First-principles data

r2SCAN+rVV10 run on tetragonal chalcocite (Cu2S) finished: volume of the unit cell (12 atoms) = 172.1 Å³
r2SCAN run on MgHgGe2As4 (C2) finished: volume of the unit cell = 399.5 Å³, number of formula units Z = 2, volume per atom = 24.97 Å³
r2SCAN run on Al2Si34C35O (Fmm2) finished: volume of the unit cell = 2992 Å³, number of formula units Z = 4
r2SCAN run on gamma-Nb4N3 (I4/mmm) finished: volume of the unit cell = 166.5 Å³, number of atoms in the cell = 14, volume per atom = 11.89 Å³
r2SCAN+rVV10 run on La4O5 (P-3m1) finished: volume of the unit cell = 173.8 Å³, number of atoms in the cell = 9
r2SCAN+rVV10+SOC run on GaAl3As2Sb2 (P3m1) finished: volume of the unit cell = 206.7 Å³, number of atoms in the cell = 8
PET-OMat-S (machine-learned potential) run on Nb2Pt3 (I4/mmm) finished: volume of the unit cell = 168.9 Å³, number of atoms in the cell = 10
r2SCAN run on AlPd2Cu (Fm-3m) finished: volume of the unit cell (Z = 4) = 217.3 Å³
PBEsol run on CSiO4 (I41md) finished: volume of the unit cell (24 atoms) = 228.1 Å³
MACE-MPA-0 (machine-learned potential) run on RhIn2 (I4/mcm) finished: volume of the unit cell = 248.3 Å³, number of atoms in the cell = 12
PBE+D3(BJ) run on AlB3N4 (Imm2) finished: volume of the unit cell = 157.5 Å³, number of atoms in the cell = 16
PBEsol run on CePbCuO4 (I4mm) finished: volume of the unit cell (14 atoms) = 197.7 Å³
HSE06 run on BaF2 (P-62m) finished: volume of the unit cell (9 atoms) = 161.2 Å³, volume per atom = 17.91 Å³
MACE-MPA-0 (machine-learned potential) run on CdZnW2O8 (P2) finished: volume of the unit cell = 149.9 Å³, number of formula units Z = 1
GFN1-xTB (tight binding) run on In4P3N (Cm) finished: volume of the unit cell = 389.1 Å³, number of atoms in the cell = 16
PBEsol run on calcite-type CdCO3 finished: volume of the unit cell (hexagonal axes, Z = 6) = 344.7 Å³
PBEsol run on PtAu15 (P-6m2) finished: volume of the unit cell (Z = 1) = 270.0 Å³, volume per atom = 16.88 Å³
r2SCAN run on Sc2AgC (R-3m) finished: volume of the unit cell (hexagonal axes, 12 atoms) = 206.6 Å³, volume per atom = 17.22 Å³
r2SCAN run on ScRu3Au (Pbcm) finished: volume of the unit cell (20 atoms) = 311.2 Å³, volume per atom = 15.56 Å³
r2SCAN+rVV10 run on Ag6O (P-3m1) finished: volume of the unit cell = 109.2 Å³, number of atoms in the cell = 7
PBEsol run on LiZrRhPb (F-43m) finished: volume of the unit cell = 272.0 Å³, number of formula units Z = 4
PBE run on α-Sc finished: volume of the unit cell = 49.20 Å³, number of atoms in the cell = 2
r2SCAN run on LiTiSn(PO4)3 (R3c) finished: volume of the unit cell (hexagonal axes, Z = 6) = 1358 Å³
SevenNet-0 (machine-learned potential) run on Cr3GaP (Pm-3m) finished: volume of the unit cell (Z = 1) = 75.50 Å³, volume per atom = 15.10 Å³
LDA run on NaGaSeTe (P-6m2) finished: volume of the unit cell = 232.1 Å³, number of formula units Z = 2
r2SCAN run on LiGaGe3 (Pmc2_1) finished: volume of the unit cell = 195.5 Å³, number of atoms in the cell = 10
r2SCAN run on AlB (R3m) finished: volume of the unit cell (hexagonal axes, 12 atoms) = 133.2 Å³
SCAN run on WVSi2 (P-6m2) finished: volume of the unit cell = 55.50 Å³, number of formula units Z = 1
PBEsol run on RbBiSeTe (R3m) finished: volume of the unit cell (hexagonal axes, Z = 3) = 413.5 Å³
PET-MAD-S 1.6 (machine-learned potential) run on Ca2Mg3ZnIn (P-1) finished: volume of the unit cell (Z = 2) = 360.4 Å³
PBEsol run on ZrVHg (I4mm) finished: volume of the unit cell (Z = 2) = 109.6 Å³
r2SCAN run on HoIn3 (Pm-3m) finished: volume of the unit cell (4 atoms) = 96.64 Å³